DFT results

IrFe3 [Pmmn]
functional: DFT-r2SCAN
C11: 360 GPa
C12: 76.3 GPa
C13: 83.7 GPa
C22: 360 GPa
C23: 151 GPa
C33: 340 GPa

Ga2Au2ZrCa [P-6m2]
functional: DFT-r2SCAN
mean imaginary dielectric constant ε₂ due to interband transitions at wavelengths of 800 to 2500 nm: 15

CoHf6Sb2 [P-62m]
functional: DFT-r2SCAN
C11: 235 GPa
C12: 96.2 GPa
C13: 83.8 GPa
C33: 209 GPa
C44: 94.8 GPa

Ag4CuSc [R3m]
functional: MS-PBEl
density of states N(E) averaged over approximately E_F ± 0.4 eV: 0.523 states/eV per atom

AuBaSF [Cmme]
functional: DFT-r2SCAN
energy above the convex hull: 0.0 meV/atom
atomisation energy per atom: 4.60 eV/atom
crystal density: 7.18 g/cm3
formation enthalpy with spin-orbit coupling: -2.272 eV/atom

NiPtTi2 [P2_1/m]
functional: mBEEF
density of states N(E) averaged over approximately E_F ± 0.2 eV: 0.886 states/eV per atom

Ho-211 (CuHo2BaO5)
functional: r2SCAN shifted to the HSE06 gap
remark: 4f levels left out
direct absorption edge (α = 1 μm⁻¹): 3.76 eV
computed absorption edge offset above E_g: 0.01 eV
direct absorption edge (α = 10 μm⁻¹): 3.81 eV
α_dir(589 nm): 0.00 per μm
theoretical maximum power conversion efficiency of a 0.5 μm thick solar cell from direct absorption: 0.4 %

C14H9Cu2N5S2 [P2_1]
functional: r2SCAN+rVV10
hole density-of-states effective mass: 3.6 m0
effective density of states for holes at T = 300 K: 1.7e+20 cm⁻³
ΔE(VB1–VB2): 0.00 eV

alpha-Al2O3, substitutional N on the O site next to substitutional Hf on the Al site
functional: DFT-HSE06
remark: Hf_Al–N_O(+4) may not be converged
metastable (3+/4+) charge transition level above the VBM: 0.48 eV
metastable (3+/4+) charge transition level below the CBM: 7.63 eV

VFeS4 [I-4]
functional: DFT-r2SCAN
computed direct band gap: 0.94 eV

ZnY6Si2 [Immm]
functional: DFT-r2SCAN
C44: 41.6 GPa
C55: 49.4 GPa
C66: 47.8 GPa

CaFe5As3 [P21/m]
functional: DFT-r2SCAN
shear modulus μ: 56 GPa
elastic modulus: 142 GPa

Ag2Mg4Ba3 [C2/m]
functional: DFT-r2SCAN
orbital-resolved DOS at E_F for Ba 5d (eV⁻¹ per Ba atom): 1.56
orbital-resolved DOS at E_F for Ag 4d (eV⁻¹ per Ag atom): 0.031

SnV2C MAX phase [P6_3/mmc]
functional: DFT-PBEsol
shear modulus μ: 79 GPa
elastic modulus: 201 GPa

BiAg5Mg4 [P4/mmm]
functional: DFT-r2SCAN
C11: 82.2 GPa
C12: 64.5 GPa
C13: 61.3 GPa
C33: 84.2 GPa
C44: 28.2 GPa
C66: 43.6 GPa

HfO1.02N0.65 glass
functional: r2SCAN+rVV10
remark: a learned potential made the glass; this method failed its lab check; its conductivities tend to be low
Allen–Feldman thermal conductivity κ_AF at T = 600 K: 0.984 W/mK

CuSbF6 [Fm-3m], holes
functional: HSE06 + spin-orbit coupling
(PF/τ)_max (300 K): 36 ×10¹⁰ W/(m K² s)
(PF/τ)_max (600 K): 46 ×10¹⁰ W/(m K² s)
(PF/τ)_max (900 K): 44 ×10¹⁰ W/(m K² s)

KAgC2 [P4/mmm], -1.5% biaxial strain in the (110) plane
functional: DFT-PBEsol
atomic volume: 23 Å^3/atom

Bi5AuCa8 [I-4]
functional: r2SCAN+rVV10
shear modulus μ: 20.4 GPa
elastic modulus: 52.0 GPa
Poisson's ratio σ: 0.27
crystal density: 5.99 g/cm3
bulk modulus B: 38.1 GPa
Ranganathan–Ostoja-Starzewski anisotropy index: 0.48

NpNa5Se6 [C2/m]
functional: r2SCAN+rVV10
N(E_F) with SOC: 0.64 per eV per atom

C16H14Br2N2 [P2_1/c]
functional: r2SCAN+rVV10
ΔE(VB1–VB2): 0.10 eV

Sn2RuNiTa2 [I-42d], at T = 600 K
functional: DFT-r2SCAN
upper cut-off frequency enclosing 50% of the integrated spectral thermal conductivity κ(ω) for 100 nm grains: 71 cm⁻¹
upper cut-off frequency enclosing 90% of the integrated spectral thermal conductivity κ(ω) for 100 nm grains: 149 cm⁻¹

CoPr6Br10 [P-1]
functional: r2SCAN+rVV10
remark: 4f levels left out
energy above the convex hull: 0.0 meV/atom
crystal density: 4.92 g/cm3
M_tot (excl. 4f): 0.00 μB per formula unit

chalcopyrite BeSiN2 [I-42d], O on N's site
functional: r2SCAN with HSE06 band edges
(0/+) charge transition level above the VBM: 4.80 eV
donor ionization energy (0/+): 0.07 eV

RbF3 [P2_12_12_1]
functional: DFT-HSE06
computed direct band gap: 4.34 eV
computed band gap with SOC: 4.33 eV

ScP3O9 [Cc]
functional: r2SCAN + spin-orbit coupling
spin-orbit-induced spin splitting in the valence band: 0.00 meV
magnitude of the conduction-band spin splitting: 0.00 meV

ordered PbZr0.8Ti0.2O3 [Cm], valence-band holes
functional: r2SCAN + spin-orbit coupling
Seebeck coefficient α for a doping density of 1e+18/cm³ at 900 K: 716 μV K⁻¹
Seebeck coefficient α for a doping density of 1e+19/cm³ at 900 K: 518 μV K⁻¹
Seebeck coefficient α for a doping density of 1e+20/cm³ at 900 K: 324 μV K⁻¹
Seebeck coefficient α for a doping density of 1e+21/cm³ at 900 K: 150 μV K⁻¹

B4PAsSb2 [R3m], +0.5% uniaxial strain along [11-20]
functional: DFT-PBEsol
lowest q = 0 optical phonon frequency ν_opt (minus sign if imaginary): 78.64 cm⁻¹

GaZnTaSi [I-4m2]
functional: DFT-HSE06
bulk modulus K: 148 GPa

CaTiS3O12 [R3c]
functional: DFT-r2SCAN
rms atomic displacement of calcium per Cartesian direction at 298 K: 0.101 Å
rms atomic displacement of titanium per Cartesian direction at 298 K: 0.076 Å
rms atomic displacement of sulfur per Cartesian direction at 298 K: 0.088 Å
rms atomic displacement of oxygen per Cartesian direction at 298 K: 0.129 Å

β-oxalic acid (C2H2O4), pressure: 1 GPa
functional: G0W0+BSE
E_b (lowest direct exciton): 2.908 eV
lowest bright exciton energy: 6.211 eV
index of refraction n at a wavelength of 589 nm accounting for electron-hole attraction: 1.604

Pd7Ca2P4 [Pmn2_1]
functional: DFT-r2SCAN
free-carrier plasma frequency: 2.19 eV
√⟨v_F²⟩: 2.52 ×10⁵ m/s
electrical resistivity times electron MFP: 27.9 ×10⁻¹⁶ Ω m²
minimum plasma energy ħω_p: 1.89 eV
plasma frequency along the direction where it is highest: 2.56 eV
resistivity scaling figure of merit ρλ for the best axis: 20.9 ×10⁻¹⁶ Ω m²